First-principles data

1. Rb2XeF8 (Imm2): r2SCAN effective hole mass parallel to a 3.6 m0, hole effective mass along [001] 32 m0, mh* along b 38 m0
2. CaSn4Te5 (10-17) (R-3m): r2SCAN+rVV10 surface energy per unit area 0.38 J/m²
3. K2PtP2 (Cmcm): r2SCAN formation energy from the elements -0.66 eV atom⁻¹
4. Ca3Sc2O6 (I4/mmm): PBEsol reciprocal of the direction-averaged inverse hole effective mass 1.212 m0
5. K4B10O15(OH)4 (C2/c), Ge atom occupying a B lattice site, Wyck. 8f, x/a = 0.04, y/b = 0.34, z/c = 0.83: r2SCAN with HSE06 band edges E_ZPL (hole capture, initial charge -1) 4.06 eV, reorganisation energy λ for hole capture by a centre of charge -1 1.82 eV, ⟨ħω⟩ (h⁺ capture, initial q = -1) 80 meV, classical activation energy for non-radiative capture of a hole by the defect with charge -1 0.69 eV, vertical emission energy for radiative hole capture by the -1 state 2.24 eV, free-to-bound emission linewidth at 300 K (hole capture in charge state -1) 0.94 eV
6. Sr2RuIrO6 (R-3): r2SCAN principal EFG component Vzz at the Sr site 4.05 ×10²¹ V/m², quadrupole asymmetry parameter for strontium 0.00, magnitude of e²qQ/h at the Sr site 29.9 MHz, position of the highest-frequency peak in the strontium NQR spectrum 4.98 MHz, quadrupole asymmetry parameter for ruthenium 0.00
7. LaTa5N4 (Pmmm): r2SCAN ρ 13.31 g cm⁻³, energy relative to the most stable decomposition products 142 meV/atom, cohesive energy per atom 7.37 eV atom⁻¹, DOS at EF 0.47 per eV per atom
8. LaAuZn2 (F-43m): r2SCAN intraband plasma frequency 4.24 eV, square root of the mean-square Fermi velocity 5.81 ×10⁵ m/s, bulk resistivity × electron mean free path 16.9 ×10⁻¹⁶ Ω m²